r2SCAN+rVV10 run on Ag2F7NO (space group P1, #1) finished: unit-cell volume = 144.4 Å³, number of atoms in the cell = 11